At the HISS level, Ni2W3Ta in Fmm2, orthorhombic shows a cell volume (24 atoms) of 339.3 Å³.

According to SevenNet-l3i5 (machine-learned potential), Sn4Ir4Ca3 in I-43m, cubic has a cell volume (22 atoms) of 527.8 Å³.